DFT results

- CdGeMgO<sub>6</sub>Sn (R3): SevenNet-l3i5 (machine-learned potential) unit cell volume (hexagonal axes) 350.6 Å³, number of formula units Z 3
- Pb3SnS4 (C2/m): HISS volume of the unit cell (16 atoms) 413.8 Å³
- NbRh2Zn (I4/mmm): r²SCAN volume of the conventional unit cell (8 atoms) 116.5 Å³
- zinc-blende GaN: rev-vdW-DF2 unit cell volume 92.66 Å³, number of atoms in the cell 8, volume per atom 11.58 Å³
- Cu<sub>2</sub>La<sub>4</sub>PdPt (Pmm2): GGA-PBEsol conventional cell volume 194.3 Å³, number of formula units Z 1
- TiMoN2 (P-6): r²SCAN unit cell volume (Z = 3) 125.2 Å³
- Ti2N2O (Fmmm): r²SCAN unit-cell volume (Z = 4) 281.7 Å³
- AgBaGa<sub>3</sub> (I4mm): r²SCAN cell volume V (10 atoms) 230.0 Å³
- Al<sub>4</sub>CdCuO<sub>8</sub> (F-43m): GGA-PBEsol volume of the conventional unit cell (56 atoms) 564.9 Å³, volume per atom 10.09 Å³
- AgLiPa<sub>2</sub>S<sub>6</sub> (R3): r²SCAN unit-cell volume (hexagonal axes, 30 atoms) 699.0 Å³
- InNaTe<sub>2</sub> (I-4m2): HSEsol volume of the conventional unit cell 263.1 Å³, number of formula units Z 2, volume per atom 32.89 Å³
- Ag<sub>3</sub>IrSc<sub>4</sub> (P4/mmm): r²SCAN conventional cell volume (Z = 1) 152.2 Å³